Calculated properties

SnReS3Se in C2/m
functional: rev-vdW-DF2
calculated energy gap: 0.00 eV

In2NbTi3 in #164
functional: DFT (r2SCAN)
CIELAB lightness: 80
CIELAB a* (+ red, − green): -1
b* value: 5
metric chroma C*ab: 5

PrNi4Cd in F-43m
functional: DFT (r2SCAN)
Pr 5d PDOS at EF (states/eV/Pr atom): 0.19
Ni 3d PDOS at EF (states/eV/Ni atom): 0.53
Cd 4d PDOS at EF (states/eV/Cd atom): 0.003

alpha-Hf(HPO4)2·H2O, Cl atom occupying an O lattice site, site 4e at 0.27 0.72 0.77
functional: r²SCAN+rVV10 with HSE06 band edges
transition level (+/-) above Ev: 4.33 eV
transition level (+/-) below Ec: 3.35 eV

YLaAsS in #160
functional: r²SCAN+rVV10
width of the hyperbolic frequency range: 0.00 eV
mean imaginary dielectric constant ε₂ due to interband transitions at wavelengths of 800 to 2500 nm: 1.5

Am2KFr2Si4O14 in #65
functional: hybrid DFT (HSE06)
calculated energy gap: 0.00 eV

AlGaCu2Se2S2 in #5
functional: DFT (r2SCAN)
Al quadrupolar coupling magnitude: 1.04 MHz
highest nuclear quadrupole resonance frequency of aluminum: 0.310 MHz
electric field gradient (EFG) Vzz at selenium nuclei: 14.6 ×10²¹ V/m²
η of the EFG at Se: 0.77
electric field gradient (EFG) Vzz at sulfur nuclei: -6.15 ×10²¹ V/m²
η of the EFG at S: 0.98

Cu2La2As3O in #11
functional: DFT (r2SCAN)
average Bader volume of La: 20.6 Å3
average Bader volume of Cu: 13.6 Å3
average Bader volume of As: 25.0 Å3
average Bader volume of O: 13.2 Å3

CaSr2Se3 in #164, at 300 K
functional: r²SCAN+rVV10
cubic anharmonicity of the forces at classical thermal amplitudes as a percentage of the harmonic term: 18
four-phonon percentage of the total scattering rate of heat-carrying phonons: 13
percentage of lattice thermal conductivity from wave-like tunnelling: 2

Ni20Ti3B6 in #225
functional: DFT (r2SCAN)
remark: metallic, and in good metals electrons carry most of the heat
κe (Wiedemann–Franz, 300 K): 16 W m-1 K-1
Pugh's ratio B/G: 2.46
speed of longitudinal sound waves: 6.86 km s⁻¹
transverse sound velocity: 3.53 km s⁻¹
Debye velocity: 3.95 km s⁻¹
Debye temp.: 550 K
κL,min: 1.7 W m-1 K-1

PtCo3Fe2 in #99
functional: SevenNet-0 (machine-learned potential)
remark: doubtful: it relaxed to a cell whose proportions differ from the given one's by over 8%
lowest zone-centre optic mode frequency (negative when imaginary): 80.07 cm^-1

VKRb3Cl6 in #167
functional: r²SCAN+U+rVV10
Néel temperature: 0.71 K
magnetic ordering temperature in the mean-field approximation: 0.98 K
TCW: -0.78 K
bandwidth of spin-wave excitations: 0.19 meV
max. magnon speed: 0.14 km s⁻¹
slowest spin-wave velocity vsw: 0.08 km s⁻¹

V4N3 in #139
functional: DFT (r2SCAN)
V 3d PDOS at EF (states/eV/V atom): 0.86
N 2p PDOS at EF (states/eV/N atom): 0.095

NiPt2Ag in R-3m
functional: DFT (r2SCAN)
ρλ figure of merit along the worst transport axis: 12.3 ×10⁻¹⁶ Ω m²
current spin polarisation P: 12 %

chalcopyrite SnBeP2, Li atom occupying a Be lattice site, in the growth that favours it most
functional: r²SCAN with HSE06 band edges
formation energy with the Fermi level at midgap: 0.83 eV

Ge2O3F2 in P-1, (01-1) surface, ending in F (out of OF2) over half a plane of Ge, OF (out of OF2) and O, from the bulk band edges
functional: hybrid DFT (HSE06)
surface EA: 5.64 eV